{"compound": "SrPtP", "space_group": "P-6m2", "method": "r2SCAN meta-GGA", "resistivity times mean free path along worst axis [×10⁻¹⁶ Ω m²]": 82.7}
{"compound": "AgZn5Al2", "space_group": "Pbam", "method": "r2SCAN meta-GGA", "resistivity times mean free path along worst axis [×10⁻¹⁶ Ω m²]": 9.73}
{"compound": "Sr2Pd2Ga", "space_group": "C2/c", "method": "r2SCAN meta-GGA", "resistivity times mean free path along worst axis [×10⁻¹⁶ Ω m²]": 65.2}
{"compound": "Co4Cu", "space_group": "I4/m", "method": "r2SCAN meta-GGA", "resistivity times mean free path along worst axis [×10⁻¹⁶ Ω m²]": 8.21, "spin polarisation of current [%]": 65}
{"compound": "CaAl2", "space_group": "P63/mmc", "method": "r2SCAN meta-GGA", "resistivity times mean free path along worst axis [×10⁻¹⁶ Ω m²]": 84.0}
{"compound": "MgAg4Sn", "space_group": "Cmmm", "method": "r2SCAN meta-GGA", "resistivity times mean free path along worst axis [×10⁻¹⁶ Ω m²]": 12.7}
{"compound": "Cu2MgGaS4", "space_group": "I-42m", "method": "r2SCAN meta-GGA", "resistivity times mean free path along worst axis [×10⁻¹⁶ Ω m²]": 38.7, "spin polarisation of current [%]": -42}
{"compound": "Sr3Rh2Zn4", "space_group": "C2/m", "method": "r2SCAN meta-GGA", "resistivity times mean free path along worst axis [×10⁻¹⁶ Ω m²]": 29.9}
{"compound": "NiPd2B", "space_group": "Pmma", "method": "r2SCAN meta-GGA", "resistivity times mean free path along worst axis [×10⁻¹⁶ Ω m²]": 19.5}
{"compound": "BaRhAuBi2", "space_group": "P21/m", "method": "r2SCAN+rVV10", "resistivity times mean free path along worst axis [×10⁻¹⁶ Ω m²]": 35.6}
{"compound": "CaAg6Au6", "space_group": "Immm", "method": "r2SCAN meta-GGA", "resistivity times mean free path along worst axis [×10⁻¹⁶ Ω m²]": 15.4}
{"compound": "ordered Ag2In0.5Ga0.5", "space_group": "C2/m", "method": "r2SCAN meta-GGA", "resistivity times mean free path along worst axis [×10⁻¹⁶ Ω m²]": 12.1}
{"compound": "Co4NiIr4", "space_group": "I4/mmm", "method": "r2SCAN meta-GGA", "resistivity times mean free path along worst axis [×10⁻¹⁶ Ω m²]": 15.1}
{"compound": "Sc4SbAs2Se", "space_group": "P2/m", "method": "r2SCAN meta-GGA", "resistivity times mean free path along worst axis [×10⁻¹⁶ Ω m²]": 25.2}
{"compound": "Ba2Pt3AgGe4", "space_group": "P-4m2", "method": "r2SCAN meta-GGA", "resistivity times mean free path along worst axis [×10⁻¹⁶ Ω m²]": 35.2}
{"compound": "BaMg3Ga2", "space_group": "Immm", "method": "r2SCAN meta-GGA", "resistivity times mean free path along worst axis [×10⁻¹⁶ Ω m²]": 34.3}
{"compound": "PtIn", "space_group": "P63/mmc", "method": "r2SCAN meta-GGA", "resistivity times mean free path along worst axis [×10⁻¹⁶ Ω m²]": 20.6}
{"compound": "Ca2PtGa6", "space_group": "P-3m1", "method": "r2SCAN meta-GGA", "resistivity times mean free path along worst axis [×10⁻¹⁶ Ω m²]": 16.2}
{"compound": "Co2AlGe", "space_group": "P4/mmm", "method": "r2SCAN meta-GGA", "resistivity times mean free path along worst axis [×10⁻¹⁶ Ω m²]": 13.1, "spin polarisation of current [%]": 54}
{"compound": "TaNb2W2Mo4", "space_group": "C2/m", "method": "r2SCAN meta-GGA", "resistivity times mean free path along worst axis [×10⁻¹⁶ Ω m²]": 9.14}
{"compound": "ScIr2SiB", "space_group": "I4mm", "method": "r2SCAN meta-GGA", "resistivity times mean free path along worst axis [×10⁻¹⁶ Ω m²]": 16.0}
{"compound": "SrYGa2", "space_group": "P4/mmm", "method": "r2SCAN meta-GGA", "resistivity times mean free path along worst axis [×10⁻¹⁶ Ω m²]": 30.2}
{"compound": "Sc5ZrCo6", "space_group": "Cmmm", "method": "r2SCAN meta-GGA", "resistivity times mean free path along worst axis [×10⁻¹⁶ Ω m²]": 17.0, "spin polarisation of current [%]": 44}
{"compound": "Y2TiPt3Si4", "space_group": "P-4m2", "method": "r2SCAN meta-GGA", "resistivity times mean free path along worst axis [×10⁻¹⁶ Ω m²]": 135}
{"compound": "Ba3Cu2", "space_group": "P-3m1", "method": "r2SCAN meta-GGA", "resistivity times mean free path along worst axis [×10⁻¹⁶ Ω m²]": 23.1}
{"compound": "ordered Ba0.5Sr0.5Pt5", "space_group": "Pmmm", "method": "r2SCAN meta-GGA", "resistivity times mean free path along worst axis [×10⁻¹⁶ Ω m²]": 17.1}
{"compound": "FeRhIr2", "space_group": "Pmm2", "method": "r2SCAN meta-GGA", "resistivity times mean free path along worst axis [×10⁻¹⁶ Ω m²]": 17.7}
{"compound": "Sr2Ag5Al3", "space_group": "Ibam", "method": "r2SCAN meta-GGA", "resistivity times mean free path along worst axis [×10⁻¹⁶ Ω m²]": 34.3}
{"compound": "TiV2Sn", "space_group": "Ama2", "method": "r2SCAN meta-GGA", "resistivity times mean free path along worst axis [×10⁻¹⁶ Ω m²]": 50.3}
{"compound": "YPd4ZnAl2", "space_group": "R-3m", "method": "r2SCAN meta-GGA", "resistivity times mean free path along worst axis [×10⁻¹⁶ Ω m²]": 20.1}
{"compound": "Mg8In2Ga", "space_group": "C2/m", "method": "r2SCAN meta-GGA", "resistivity times mean free path along worst axis [×10⁻¹⁶ Ω m²]": 11.6}
{"compound": "HfTiSbP", "space_group": "P-3m1", "method": "r2SCAN meta-GGA", "resistivity times mean free path along worst axis [×10⁻¹⁶ Ω m²]": 51.2}